Simulation summary

1. trigonal BaPdTeO6 (P312, #149), self-trapped electron polaron: r²SCAN trapping energy 0.69 eV, level below conduction band 1.67 eV, distortion energy 0.98 eV, hopping barrier 0.31 eV
2. rhombohedral ordered ZnTe0.25Se0.75 (R3m, #160), self-trapped electron polaron: r²SCAN+rVV10 (remark: no self-trapped carrier was found) trapping energy 0.00 eV
3. rhombohedral KScO2 (R-3m, #166), hole self-trapping: r²SCAN trapping energy 0.43 eV, level above valence band 1.46 eV, distortion energy 1.03 eV
4. tetragonal CsNa8B21O36 (I-4, #82), hole self-trapping: r²SCAN trapping energy 1.43 eV, level above valence band 3.11 eV, distortion energy 1.68 eV, hopping barrier 0.69 eV
5. tetragonal Ga4SnSb2Se (I-42m, #121), self-trapped electron polaron: r²SCAN+rVV10 (remark: no self-trapped carrier was found) trapping energy 0.00 eV
6. triclinic Ca2TiSnSi2O10 (P-1, #2), hole self-trapping: r²SCAN trapping energy 1.06 eV, level above valence band 2.51 eV, distortion energy 1.45 eV, hopping barrier 0.50 eV
7. tetragonal ordered In0.5Al0.5Sb (I-42d, #122), hole self-trapping: r²SCAN+rVV10 (remark: no self-trapped carrier was found) trapping energy 0.00 eV
8. orthorhombic As2SO6 (P2_12_12, #18), self-trapped electron polaron: r²SCAN+rVV10 trapping energy 1.25 eV, level below conduction band 3.77 eV, distortion energy 2.52 eV
9. pyrochlore Tm2Ti2O7, hole self-trapping: r²SCAN trapping energy 0.43 eV, level above valence band 1.56 eV, distortion energy 1.13 eV
10. beta-MgSO4, hole self-trapping: r²SCAN trapping energy 1.04 eV, level above valence band 2.70 eV, distortion energy 1.66 eV
11. Gd2S3-type Y2O3 (Pnma, #62), hole self-trapping: r²SCAN trapping energy 0.57 eV, level above valence band 1.88 eV, distortion energy 1.31 eV
12. tetragonal ordered Cd0.5Zn0.5Se (P-4m2, #115), self-trapped electron polaron: r²SCAN+rVV10 (remark: no self-trapped carrier was found) trapping energy 0.00 eV
13. CaY2ZrO6 (R3), self-trapped electron: r²SCAN trapping energy 0.60 eV, level below conduction band 1.62 eV, distortion energy 1.02 eV